Er3Si5(0001)/Si(111) interface with B substituted for Si, areal density 0.65 × 10¹⁴ cm⁻² by DFT (r2SCAN) (remark: another sort of site lies lower; an idealized interface; this method failed its lab check) -> Schottky barrier height change for electrons relative to the clean interface 0.27 eV
Zr_Ni at the NiSi(100)/Si(111) interface, areal density 0.65 × 10¹⁴ cm⁻² by DFT (r2SCAN) (remark: another sort of site lies lower; an idealized interface; this method failed its lab check) -> Schottky barrier height change for electrons relative to the clean interface 0.03 eV
interstitial hydrogen impurity at the interface between Pt(110) and β-Ga2O3(100), areal density 0.94 × 10¹⁴ cm⁻² by DFT (r2SCAN) (remark: an idealized interface; this method failed its lab check on Si and Ge) -> Schottky barrier height change for electrons relative to the clean interface -0.20 eV
Pd in place of Co at the interface of CoSi2(111) on Si(111), type B, 1.95×10¹⁴ per cm² by DFT (r2SCAN) (remark: an idealized interface; this method failed its lab check) -> Schottky barrier height change for electrons relative to the clean interface -0.13 eV